First-principles data

Calculations on Ba2Pd4AgGa3 [P-4m2] with r2SCAN yield a hull distance of 74 meV/atom, a cohesion energy of 3.81 eV per atom, an electronic density of states at the Fermi level N(EF) of 0.46 per eV per atom, a bare electronic specific heat coefficient γ of 10.9 mJ/(mol K²) and a density of 7.84 g/cm³. Calculations on NaTl4Np3O12 [Im-3m] with r2SCAN yield a hull distance of 16 meV/atom, a cohesion energy of 5.10 eV per atom, an electronic density of states at the Fermi level N(EF) of 0.72 per eV per atom, a bare electronic specific heat coefficient γ of 33.8 mJ/(mol K²), a density of 8.98 g/cm³ and a ΔEf with SOC of -2.275 eV per atom. With r2SCAN, we obtain for Y2MnIr4P3 [P-4m2] a hull distance of 46 meV/atom, a cohesion energy of 6.06 eV per atom, an electronic density of states at the Fermi level N(EF) of 0.37 per eV per atom, a bare electronic specific heat coefficient γ of 8.7 mJ/(mol K²), a density of 11.25 g/cm³ and a ΔEf with SOC of -1.033 eV per atom. With r²SCAN+rVV10, we obtain for IrIBr6 [C2/m] a hull distance of 105 meV/atom, a cohesion energy of 2.35 eV per atom, an electronic density of states at the Fermi level N(EF) of 0.67 per eV per atom, a bare electronic specific heat coefficient γ of 12.56 mJ/(mol K²), a density of 4.84 g/cm³ and a ΔEf with SOC of -0.126 eV per atom. With r2SCAN, we obtain for CoNiPt [I4mm] a hull distance of 59 meV/atom, a cohesion energy of 5.08 eV per atom, an electronic density of states at the Fermi level N(EF) of 0.74 per eV per atom, a bare electronic specific heat coefficient γ of 5.28 mJ/(mol K²), a density of 13.93 g/cm³ and a ΔEf with SOC of -0.057 eV per atom. With r2SCAN, we obtain for CaPt2Cu3 [P6/mmm] a hull distance of 75 meV/atom, a cohesion energy of 4.63 eV per atom, an electronic density of states at the Fermi level N(EF) of 0.34 per eV per atom, a bare electronic specific heat coefficient γ of 4.80 mJ/(mol K²), a density of 10.71 g/cm³ and a ΔEf with SOC of -0.418 eV per atom. Calculations on Y5Ga2Te [I4/mcm] with r2SCAN yield a hull distance of 41 meV/atom, a cohesion energy of 4.35 eV per atom, an electronic density of states at the Fermi level N(EF) of 0.70 per eV per atom, a bare electronic specific heat coefficient γ of 13.12 mJ/(mol K²), a density of 5.56 g/cm³ and a ΔEf with SOC of -0.776 eV per atom. With r2SCAN, we obtain for BaIn2Ge2 [I4/mmm] a hull distance of 44 meV/atom, a cohesion energy of 3.32 eV per atom, an electronic density of states at the Fermi level N(EF) of 0.32 per eV per atom, a bare electronic specific heat coefficient γ of 3.75 mJ/(mol K²) and a density of 6.27 g/cm³. Calculations on Sr2In3Sn3 [Pmmm] with r2SCAN yield a hull distance of 92 meV/atom, a cohesion energy of 2.96 eV per atom, an electronic density of states at the Fermi level N(EF) of 0.45 per eV per atom, a bare electronic specific heat coefficient γ of 8.56 mJ/(mol K²), a density of 6.43 g/cm³ and a ΔEf with SOC of -0.390 eV per atom. With r2SCAN, we obtain for AuZn11In [C2/m] a hull distance of 82 meV/atom, a cohesion energy of 1.67 eV per atom, an electronic density of states at the Fermi level N(EF) of 0.28 per eV per atom, a bare electronic specific heat coefficient γ of 8.6 mJ/(mol K²), a density of 8.24 g/cm³ and a ΔEf with SOC of 0.015 eV per atom. Calculations on Pt7ZnBi2P2 [I4/mmm] with r2SCAN yield a hull distance of 0.0 meV/atom, a cohesion energy of 4.84 eV per atom, an electronic density of states at the Fermi level N(EF) of 0.50 per eV per atom, a bare electronic specific heat coefficient γ of 14.3 mJ/(mol K²), a density of 14.16 g/cm³ and a ΔEf with SOC of -0.401 eV per atom. Calculations on TlCuPaSe4 [P21/m] with r²SCAN+rVV10 yield a hull distance of 0.0 meV/atom, a cohesion energy of 4.41 eV per atom, an electronic density of states at the Fermi level N(EF) of 0.13 per eV per atom, a bare electronic specific heat coefficient γ of 2.10 mJ/(mol K²), a density of 7.83 g/cm³ and a ΔEf with SOC of -0.944 eV per atom. Calculations on MgSc2S3 [P-3m1] with r2SCAN yield a hull distance of 23 meV/atom, a cohesion energy of 5.06 eV per atom, an electronic density of states at the Fermi level N(EF) of 0.35 per eV per atom, a bare electronic specific heat coefficient γ of 4.98 mJ/(mol K²) and a density of 3.28 g/cm³. Calculations on La3Ni [Cmcm] with r2SCAN yield a hull distance of 22 meV/atom, a cohesion energy of 4.26 eV per atom, an electronic density of states at the Fermi level N(EF) of 1.28 per eV per atom, a bare electronic specific heat coefficient γ of 12.04 mJ/(mol K²) and a density of 6.39 g/cm³. Calculations on YV6Sn4 [R-3m] with r2SCAN yield a hull distance of 35 meV/atom, a cohesion energy of 4.37 eV per atom, an electronic density of states at the Fermi level N(EF) of 0.42 per eV per atom, a bare electronic specific heat coefficient γ of 10.8 mJ/(mol K²), a density of 7.28 g/cm³ and a ΔEf with SOC of -0.260 eV per atom. Calculations on ScPd [Pnma] with r2SCAN yield a hull distance of 22 meV/atom, a cohesion energy of 4.95 eV per atom, an electronic density of states at the Fermi level N(EF) of 0.57 per eV per atom, a bare electronic specific heat coefficient γ of 2.68 mJ/(mol K²) and a density of 6.80 g/cm³. When ScPd (CsCl type, Pm-3m) is measured, the Sommerfeld coefficient is 3.68 mJ/(mol K²).